With PBEsol, we obtain for Sr₂AlBiO₆ (I4/m) a unit cell volume of 250.5 Å³, a number of formula units Z of 2 and a volume per atom of 12.52 Å³.
With r2SCANh, we obtain for Ba₇SrTa₁₆O₄₈ (P-31m) a unit-cell volume of 1112 Å³ and a number of formula units Z of 1.
Calculations on Y3In3PaSe8 (R-3m) with r2SCAN+rVV10 yield a cell volume (hexagonal axes) of 1350 Å³ and a number of formula units Z of 3.
With r2SCAN, we obtain for Mo₂Ge (P-3m1) a volume of the unit cell (Z = 1) of 45.94 Å³ and a volume per atom of 15.31 Å³.
Calculations on MgTe (F-43m) with PET-OMat-S (machine-learned potential) yield a volume of the unit cell of 276.3 Å³ and a number of atoms in the cell of 8.
With r2SCAN, we obtain for LaOsIrB₂ (Fdd2) a unit cell volume of 614.8 Å³ and a number of atoms in the cell of 40.
Calculations on TiVO₄ (Pc) with PET-OMat-S (machine-learned potential) yield a unit cell volume (12 atoms) of 126.6 Å³ and a volume per atom of 10.55 Å³.
With PET-OMat-S (machine-learned potential), we obtain for AuAgSn₄ (Fd-3m) a cell volume of 2503 Å³ and a number of atoms in the cell of 96.
Calculations on CuGaSeTe (I2₁2₁2₁) with PET-OMAD-S (machine-learned potential) yield a unit cell volume of 386.0 Å³, a number of atoms in the cell of 16 and a volume per atom of 24.13 Å³.
With r2SCAN+U, we obtain for Mg₆ZnFeO₈ (P4/mmm) a volume of the unit cell of 151.7 Å³ and a number of atoms in the cell of 16.
With SevenNet-l3i5 (machine-learned potential), we obtain for SnSi₂O₆ (C2) a cell volume V of 265.8 Å³ and a number of formula units Z of 2.
With PET-OMat-S (machine-learned potential), we obtain for ZnCdCr₄S₈ (F-43m) a cell volume of 1055 Å³, a number of formula units Z of 4 and a volume per atom of 18.85 Å³.
With r2SCAN, we obtain for Ni₉Zn₂Ga (P4/mmm) a conventional cell volume (Z = 1) of 132.5 Å³ and a volume per atom of 11.04 Å³.
With PBEsol, we obtain for KLiNb2O6 (R32) a cell volume V (hexagonal axes) of 357.1 Å³ and a number of formula units Z of 3.
Calculations on BaMg₂SbBi (P3m1) with PBEsol yield a volume of the conventional unit cell (5 atoms) of 162.3 Å³ and a volume per atom of 32.46 Å³.
Calculations on C₁₆H₁₈O₂ (P2₁/c) with r2SCAN+rVV10 yield a unit cell volume of 611.3 Å³ and a number of formula units Z of 2.
With r2SCAN, we obtain for Hf₃NbO₈ (Cmmm) a cell volume (24 atoms) of 253.2 Å³.
With PBE, we obtain for Nb6AlSn (Pm-3) a unit cell volume of 145.4 Å³, a number of atoms in the cell of 8 and a volume per atom of 18.18 Å³.
With PET-OMAD-S (machine-learned potential), we obtain for NbIr3 (Pm-3m) a volume of the unit cell of 58.57 Å³ and a number of atoms in the cell of 4.
With PBE, we obtain for CuAlO2 (R3m) a unit cell volume (hexagonal axes, 12 atoms) of 137.9 Å³ and a volume per atom of 11.49 Å³.
With PBEsol, we obtain for Ti₆FeGa₂ (P-62m) a volume of the conventional unit cell (9 atoms) of 138.7 Å³ and a volume per atom of 15.41 Å³.
With r2SCAN, we obtain for Mo₂Ga₂C (P6₃/mmc) a cell volume V (10 atoms) of 144.9 Å³.
With r2SCAN, we obtain for CoPd₆Pt (C2/m) a unit cell volume of 234.1 Å³, a number of formula units Z of 2 and a volume per atom of 14.63 Å³.
Calculations on spinel MgGa₂O₄ with PBEsol yield a unit cell volume (Z = 8) of 584.4 Å³.